First-principles data

According to PBEsol+DMFT, MoP2 [C2/m] has a maximum long-time d-shell magnetic moment in the paramagnetic phase of 0.062 Bohr magnetons, a highest instantaneous on-site magnetic moment of the d electrons of 1.712 Bohr magnetons and a quasiparticle mass enhancement of 1.061.

At the PBEsol level, monoclinic Sn2HfGeN4 [Cm] (under uniaxial strain of +1% in the [010] direction) shows a softest optical mode frequency at q = 0 (negative if unstable) of 78.17 cm^-1, a mean electronic dielectric constant ε_∞ of 9.765 and a directionally averaged long-wavelength refractive index of 3.125.

According to PBEsol, ZrCo2Si2 [I4/mmm] has a ρ(300 K) of 11.9 uOhm cm.

According to r²SCAN+U, Zn3CoAl8O16 [P-4m2] has a NN Al–O separation of 1.91 angstrom, a NN Zn–O separation of 1.95 angstrom and a NN Co–O separation of 1.96 angstrom.

At the HSE06 level, monoclinic KGa2PaBr8 [P2/m] shows a calculated bandgap of 1.65 eV.

According to r2SCAN, Ta on Zr's site next to a vacancy of O in monoclinic ZrO2 [P21/c] has a relative energy of the most stable configuration found at 3.61 Å separation (q = +3, closest pair set to zero) of 0.04 eV, a relative energy of the most stable configuration found at 3.75 Å separation (q = +3, closest pair set to zero) of -0.06 eV, a relative energy of the most stable configuration found at 3.96 Å separation (q = +3, closest pair set to zero) of 0.01 eV, a relative energy of the most stable configuration found at 4.31 Å separation (q = +3, closest pair set to zero) of -0.08 eV, a relative energy of the most stable configuration found at 4.57 Å separation (q = +3, closest pair set to zero) of -0.06 eV and a relative energy of the most stable configuration found at 4.81 Å separation (q = +3, closest pair set to zero) of -0.05 eV.

At the r2SCAN level, hexagonal Nd3Co11B4 [P6/mmm] shows a total mag. moment w/o 4f contribution of 9.93 μB per formula unit and a magnetization μ₀M without 4f moments of 0.53 T.

At the r²SCAN+rVV10 with HSE06 band edges level, a V(As) center in trigonal Ge2As2Te5 [P-3m1] (at the allowed chemical potentials that minimize its formation energy) shows a defect formation energy E^f for a mid-gap Fermi level of -0.71 eV.